DFT results

Nb₂CrMo₃ [R3̄m, no. 166] | PET-OMat-S (machine-learned potential) | shear modulus (Hill average) 42.59 GPa | Young's modulus (Hill average) 119.6 GPa | highest zone-centre vibration of the computed cell 342.6 cm⁻¹ | energy of mixing from NbCr2 and NbMo2 in the Fd-3m structure 3.259 meV/atom | Poisson's ratio (Hill average) 0.404 | longitudinal speed of sound in a polycrystal 5.480 km/s
Bi₃GaSe₆ [R3m, no. 160] | r2SCAN+D3(BJ)+SOC | formation energy -0.35 eV/atom
Cu₂Ta₄O₁₁ [C2/c, no. 15], temperature: 300 | Boltzmann equation in PET-MAD, on a structure that the potential relaxed and DFT didn't | share of the heat-carrying phonons' scattering that is by four-phonon collisions at 300 K by the Boltzmann equation in a learned potential 9.3 % | free path beyond which half of the heat is carried at 300 K by the Boltzmann equation in a learned potential 2.3 nm | lattice thermal conductivity along a at 300 K by the Boltzmann equation in a learned potential 1.42 W/(m K) | lattice thermal conductivity along b at 300 K by the Boltzmann equation in a learned potential 1.48 W/(m K) | lattice thermal conductivity along c at 300 K by the Boltzmann equation in a learned potential 1.96 W/(m K)
Ag₆(BO₄)(SO₄) [I4₁/amd, no. 141] | r²SCAN | electrons per atom (filled shells, O 2p) 4.9 | band centre from the Fermi level (filled shells, O 2p) -4.41 eV
Ba₂GdO₃Br [P4/nmm, no. 129] | r²SCAN | mean electron effective mass 0.80 m_e
MgCrP₂O₇ [P2₁/c, no. 14] | r2SCAN+U shifted to the HSE06 gap | refractive index at long wavelengths 1.62 | electronic permittivity 2.63 | refractive index at 589 nm 1.64 | birefringence at long wavelengths 0.023 | birefringence at 589 nm 0.024 | Abbe number 73
Pd₂PtCd [Cmmm, no. 65] | r²SCAN | absorption of a small sphere in water (400 to 700 nm) 20 μm²/μm³ | absorption of a small sphere in water (700 to 1350 nm) 3.9 μm²/μm³
diamond cubic Si [Fd3̄m, no. 227], B at a substitutional site | a hydrogen-like model (on r2SCAN's band mass) (remark: a hydrogen-like estimate) | defect's deepest level, from the nearer band edge 0.05 eV | B's acceptor level above the valence-band top 0.05 eV